First-principles data

F-43m ZnTe(110) on R-3m RbDyO2(10-14) was studied in r²SCAN+rVV10, where its interfacial work of separation equals 0.46 J/m2, its d_min (film–substrate) equals 1.90 angstrom and its interface dipole equals 1.82 eV.